Computed values

## tetragonal NbIr in P4/mmm, -1.6% isotropic strain within the (110) plane
PET-OMAD-S (machine-learned potential) results
lowest optical-branch frequency at the BZ center (negative for an imaginary mode): 150.9 cm-1

## CrRh2Ir in Amm2
r²SCAN results
DOS at E_F with SOC: 0.95 per eV per atom
E_coh with spin-orbit coupling: 5.26 eV per atom

## monoclinic PbTcO₄Cl in C2/m
r²SCAN+rVV10 results
energy above hull (E_hull): 49 meV per atom
atomisation energy per atom: 4.70 eV per atom
mass per unit volume: 4.74 g/cm3
formation enthalpy with spin-orbit coupling: -1.442 eV per atom

## orthorhombic LiAlB₁₄ in Imma
r²SCAN+SOC results
intrinsic Seebeck coefficient along the a axis at 900 K: -555 μV/K
Seebeck coefficient along b at zero doping and T = 900 K: -255 μV/K
thermopower S (undoped, c direction, 900 K): -124 μV/K

## trigonal K₂Pt(SH)₆ in P-3
r²SCAN+rVV10 results
effective mass of conduction electrons within the a–b plane: 0.86 m_0
m_e*[001]: 4.1 m_0

## Ca2Pt5Ge3 in Ibam
r²SCAN results
unscreened free-carrier plasma energy ħω_p: 2.88 eV
minimum unscreened plasma energy over polarizations: 2.64 eV
lowest volume plasmon energy E_p: 14.91 eV
plasmonic figure of merit −ε′/ε″ at 633 nm: 0.26
opaque-surface solar absorptance α_sol: 42 %
light transmittance τ_v of a 10 nm layer: 32 %

## trigonal BiI₃ in P-31m, chromium dopant on a bismuth site (Cr_Bi)
DD-RSH-CAM results
acceptor ionization energy (0/1-): 1.42 eV
(0/1-) CTL below the CBM: 1.86 eV
(1-/2-) CTL above the VBM: 2.87 eV
(1-/2-) CTL below the CBM: 0.41 eV

## orthorhombic ZrSnTe₄ in Cmc2₁, p-type conduction
HSE06+SOC results
thermopower at 300 K for a doping level of 1e+18 cm⁻³: 364 μV/K
thermopower at 300 K for a doping level of 1e+19 cm⁻³: 180 μV/K
thermopower at 300 K for a doping level of 1e+20 cm⁻³: 58 μV/K